Calculated properties

MACE-MPA-0 (machine-learned potential) run on TiNbCo₁₆ intermetallic (C2/m) finished: unit cell volume = 413.8 Å³, number of atoms in the cell = 36
PBEsol run on cesium cadmium carbide Cs₆CdC₄₈ (Cmmm) finished: unit cell volume = 1515 Å³, number of formula units Z = 2, volume per atom = 13.77 Å³
LDA run on NbWAsP (Imm2) finished: unit cell volume = 124.5 Å³, number of formula units Z = 2
r2SCAN run on CdPb4S5 (Immm) finished: unit cell volume = 507.9 Å³, number of atoms in the cell = 20
PBE run on Fe2O3 (C2/c) finished: unit cell volume = 346.4 Å³, number of formula units Z = 4
r2SCAN run on cobalt nickel silicide Co₂NiSi₆ (P3̄m1) finished: unit cell volume (9 atoms) = 113.4 Å³
r²SCAN+rVV10 run on potassium chromium fluoride KCrF₃ (Pnma) finished: unit cell volume = 284.4 Å³, number of atoms in the cell = 20, volume per atom = 14.22 Å³
rigid-ion Morse (force field) run on scandium titanium oxide Sc₄TiO₈ (C2/m) (remark: doubtful: it relaxed to a cell whose proportions differ from the given one's by over 8%) finished: unit cell volume (26 atoms) = 345.3 Å³, volume per atom = 13.28 Å³